DFT results

[r2SCAN] MgTaNi14 (space group P4/mmm): ρλ along the worst axis = 19.7 ×10⁻¹⁶ Ω m², transport spin polarisation = 45 %
[PBEsol] TlCdSbBr6 (space group P312): frequency of the lowest Γ-point optical mode (negative values denote imaginary frequencies) = 19.05 cm⁻¹, one-third of the trace of the high-frequency dielectric tensor = 4.764, static refractive index n(0) averaged over directions = 2.183